First-principles data

compound	symmetry	theory	result
PbPd2Li	Fm-3m, #225	DFT-PBEsol	unit cell volume (Z = 4) 259.8 Å³
CoNiCu2	Imm2	EAM (force field)	unit cell volume (8 atoms) 92.00 Å³; volume per atom 11.50 Å³
Li3Ag2Sb	P-62m	DFT-r2SCAN	unit cell volume 107.0 Å³; number of atoms in the cell 6; volume per atom 17.83 Å³
MgK6Si8	R-3c, #167	DFT-r2SCAN	cell volume V (hexagonal axes, Z = 6) 2918 Å³
La3AlB	Pm-3m	PET-OMat-S (machine-learned potential)	cell volume V 147.7 Å³; number of atoms in the cell 5
CdEr2S4	Fd-3m, #227	HSEsol	unit cell volume (56 atoms) 1350 Å³
Sn2MgBaO6	C2/m, #12	DFT-r2SCAN	cell volume (Z = 2) 321.0 Å³; volume per atom 16.05 Å³
La3Gd5Mg4Ni6	Cm	DFT-r2SCAN	unit cell volume 846.0 Å³; number of formula units Z 2